With DFT-PBEsol, we obtain for a Ti dopant on a Ta site in Ta₂Mn₃Ge [R3̄m, rhombohedral] (1 out of 8) a density of states within about 0.4 eV of the Fermi level of 0.976 states/eV per atom, a spin polarisation near the Fermi level of 44.96 %, a net spin moment of the cell of 10.86 μB and a largest spin moment on one atom of 1.070 μB.
With r2SCAN-L, we obtain for Ta₂PdS₆ [C2/m, monoclinic] a density of states within about 0.4 eV of the Fermi level of 0.106 states/eV per atom.
With DFT-PBEsol, we obtain for Cu₃Ni₃Li₂ [R3̄m, rhombohedral] (2/2 SL) a density of states within about 0.4 eV of the Fermi level of 0.870 states/eV per atom, a spin polarisation near the Fermi level of -22.52 % and a largest spin moment on one atom of 0.257 μB.
Calculations on Sr₄Sc₄In₃Ga [I4mm, tetragonal] with optB88-vdW yield a density of states within about 0.4 eV of the Fermi level of 0.752 states/eV per atom.